formula	symmetry	method	remark	result
nickel diantimonide	Pnnm	r²SCAN	-	total spin moment 0.00 μB per formula unit
molybdenum triiodide	Pmmn	r2SCAN+D4	-	magnetic moment per formula unit 0.00 μB
AlCoMnZr	F4̄3m	GGA-PBE	another spin order may be lower	magnetic moment 0.97 μB/formula unit
AuCoTi₂	P4/mmm	HSE	another spin order may be lower	magnetic moment per formula unit 1.82 μB
K2CoMnF6	P4/mmm	r2SCAN+U	-	total spin moment 0.00 μB/formula unit
LaMnO₆H₂	F222	r²SCAN	-	total spin moment 0.00 μB per formula unit
americium antimonide	R3̄m	SCAN+rVV10	-	net moment per formula unit 0.00 μB
InPd₅Mn₂	Pbam	r²SCAN	-	net magnetic moment 9.33 μB/formula unit
Si₁₂C₁₃P	I4̄	r²SCAN	-	magnetic moment 0.00 μB/formula unit
AuRh₂Co	I4̄m2	rMS-RPBEl	another spin order may be lower	magnetic moment 3.92 μB per formula unit
SnLaCa₂N	P4/mmm	r²SCAN	-	total spin moment 0.00 μB per formula unit
WYN₂	P1̄	r2SCAN+rVV10	-	net moment per formula unit 0.00 μB
K3TaS4	I-43m	r²SCAN	-	magnetic moment per formula unit 0.00 μB
CrCs₂F₄	C2/m	r2SCAN+U	-	total magnetic moment per formula unit 0.00 μB
MoK₂F₅	C2/c	r2SCAN+U	-	magnetic moment 0.00 μB/formula unit
Ag₅NaF₈	C2	r²SCAN	-	total spin moment per formula unit 0.00 μB
ZrCu2Zn3	P6/mmm	r2SCAN+rVV10	-	magnetic moment 0.00 μB/formula unit
MnAgTe₂	P4/mmm	r2SCAN+rVV10	the magnetic order is undecided	total magnetization per formula unit 0.00 Bohr magnetons
SnCdCa	P6̄2m	r2SCAN+rVV10	-	net magnetic moment 0.00 μB per formula unit
BiSb₂Te₃	P3̄m1	HSE	-	magnetic moment per formula unit 0.00 μB
Ir2Cu2Ni	R-3m	r2SCAN+rVV10	another spin order may be lower	total spin moment 0.58 μB/formula unit
IrTbSi₃	I4mm	HSE	doubtful: the run may have ended in a false, metastable or unconverged electronic or spin state; other calculations of this phase find no net moment	total magnetic moment 5.80 μB/formula unit
Mg₃CaTe₄	Pmn2₁	HSEsol	-	total magnetization per formula unit 0.00 Bohr magnetons
mercuric iodide	Pnma	r2SCAN+D4	-	net magnetic moment 0.00 μB/formula unit
Ba3Bi2Zn2Sc2O5	I4/mmm	r²SCAN	-	magnetic moment per formula unit 0.00 μB
Mn₂BiO₆	P3̄1m	r²SCAN	-	net moment per formula unit 5.24 μB
RbHfAsSe	P21/m	r²SCAN	-	total magnetic moment per formula unit 0.00 μB
Al₇O₂F₁₇	Cc	r²SCAN	-	magnetic moment per formula unit 0.00 μB
YLaGe₂O₇	Imma	r²SCAN	-	magnetic moment 0.00 μB/formula unit
VIrO₄	P2₁	r²SCAN	-	total magnetic moment 0.00 μB/formula unit
Co₅MnTi₂B₂	P4/mbm	r²SCAN	the magnetic order is undecided	total magnetic moment per formula unit 5.39 μB
KPa4Sb5	R-3m	GGA-PBE	-	magnetic moment 0.00 μB/formula unit